Q: What does r²SCAN+rVV10 give for a Ti (0001)/ZnSe (111)B junction, lattice match 4?
A: The shortest distance across is 2.52 Å and the interface dipole is -0.748 eV.

Task: estimate the r²SCAN+rVV10 result for an Au (111)/Sr3BiN (110) junction.
Answer: shortest distance across 2.94 Å

Q: What does r²SCAN+rVV10 give for Pnma CaH2(001) on Fd-3m C(110)?
A: The shortest distance across is 1.10 Å.

Task: estimate the r²SCAN+rVV10 result for a Mo3Si (110)/AlAs (110) junction.
Answer: shortest distance across 2.54 Å and interface dipole -0.70 eV